DFT results

Within DFT-r2SCAN, the Ca-Y-Pd-Sn compound CaYPd4Sn2 (P-6m2) is found to have an electrons per atom (filled shells, Sn 5p) of 3.0 and a band centre from the Fermi level (filled shells, Sn 5p) of -2.93 eV.
lithium tantalum oxide (LiTa3O8) (Pmma) was studied in DFT-r2SCAN, where its nearest neighbours (Ta–O) equals 1.90 Å and its nearest neighbours (Li–O) equals 1.96 Å.